* Rb2VCl4Br2 in No. 139, (100)-oriented surface, d_slab = 10.6 Å: PBEsol surface energy γ 0.1 J m⁻²
* Sc2Fe3Al in No. 194, (10-13)-oriented surface: r²SCAN surface energy γ 1.9 J m⁻²
* CoRu3 in No. 65, (100)-oriented surface: r²SCAN surface energy γ 2.8 J m⁻²
* ThCr2Si2-type LaCo2Si2, (001)-oriented surface, terminated by half a plane of La over Si: r²SCAN surface energy γ 1.5 J m⁻²
* TaI3Br in No. 12, (001)-oriented surface: r²SCAN surface energy γ 0.0 J m⁻²
* ordered Sr0.5Ca0.5ZnSn in No. 156, (11-20)-oriented surface, d_slab = 4.7 Å: HSE06 (remark: doubtful: it includes the strain energy of another functional's geometry) surface energy γ 0.8 J m⁻²
* Li2FeAlO4 in No. 20, (332)-oriented surface: r²SCAN (remark: may be polar) surface energy γ 1.4 J m⁻²
* Sr2CoCuP2 in No. 187, (11-20)-oriented surface, d_slab = 5.9 Å: MACE-MPA-0 (machine-learned potential) surface energy γ 0.9 J m⁻²
* TiWO4 in Cmmm, (111) surface, ending in 2 O over TiW: r2SCAN+U surface energy γ 1.4 J m⁻²
* TlBi15O8F32 in P1, (1-11) surface: r2SCAN+rVV10 surface energy γ 0.5 J m⁻²
* CuNi3O6 in No. 2, (2-11)-oriented surface: r²SCAN surface energy γ 0.9 J m⁻²
* TaWO4 in Pmn21, (100) surface, 5.5 Å film: r²SCAN surface energy γ 1.3 J m⁻²
* V3C2 in No. 63, (010)-oriented surface, d_slab = 9.3 Å: r2SCAN+rVV10 surface energy γ 4.3 J m⁻²
* AgSnSb in F-43m, (110) surface, 7.1 Å film: LDA (remark: doubtful: it includes the strain energy of another functional's geometry) surface energy γ 0.6 J m⁻²
* RaSbO2Br in No. 63, (130)-oriented surface: r2SCAN+rVV10 surface energy γ 0.4 J m⁻²
* Ba3CrN3 in P63/m, (10-12) surface, no spin: r²SCAN surface energy γ 0.6 J m⁻²